Calculated properties

[DFT (PBEsol)] Ag2AsCu4PS8 in Pm: unit cell volume = 294.6 Å³, number of formula units Z = 1
[DFT (PBEsol)] LaLuMgSe4 in I4mm: unit cell volume = 346.3 Å³, number of formula units Z = 2
[rev-vdW-DF2] OsSiW in F-43m: unit cell volume = 200.3 Å³, number of formula units Z = 4
[DFT (r2SCAN)] GeMg in Cmcm: unit cell volume (8 atoms) = 181.8 Å³
[DFT (PBE)] YSc2AlN4 in P2/m: unit cell volume = 93.87 Å³, number of atoms in the cell = 8, volume per atom = 11.73 Å³
[rev-vdW-DF2] As4SeO7 in P-1: unit cell volume = 406.5 Å³, number of atoms in the cell = 24
[DFT (r2SCAN)] InO4Rb2Rh in P-3m1: unit cell volume (8 atoms) = 115.4 Å³
[hybrid DFT (HSE06)] CdPbSe2 in P4/mmm: unit cell volume (4 atoms) = 105.1 Å³
[PBE+D3] CdLi2Pb in Fm-3m: unit cell volume (16 atoms) = 310.6 Å³, volume per atom = 19.41 Å³
[hybrid DFT (HSE06)] AuCuIn2Te4 in I-4: unit cell volume = 510.6 Å³, number of formula units Z = 2, volume per atom = 31.91 Å³
[DFT (r2SCAN)] C2NbSc in P6_3/mmc: unit cell volume (8 atoms) = 94.16 Å³
[PBE+D3] Heusler AlPd2Zr: unit cell volume (16 atoms) = 260.2 Å³
[PET-MAD-S 1.6+D3(BJ) (machine-learned potential)] C14H14Cl2HgN2O in P-1: unit cell volume = 745.9 Å³, number of atoms in the cell = 68
[MACE-MPA-0+D3(BJ) (machine-learned potential)] Li2TaNbO6 in P4/mmm: unit cell volume = 124.3 Å³, number of formula units Z = 1, volume per atom = 12.43 Å³
[hybrid DFT (HSE06)] GeSc4SiZn6 in Fmm2: unit cell volume = 827.5 Å³, number of atoms in the cell = 48, volume per atom = 17.24 Å³
[DFT (PBEsol)] NiSnTe2 in R-3m: unit cell volume (hexagonal axes, Z = 3) = 278.0 Å³, volume per atom = 23.17 Å³